First-principles data

DFT (r2SCAN) predicts that Na2CdSi2S6 [Cc] has a zz component of the Cd electric-field-gradient tensor in its principal axis system of -2.28 ×10²¹ V/m² and an electric field gradient asymmetry η at the cadmium nucleus of 0.59.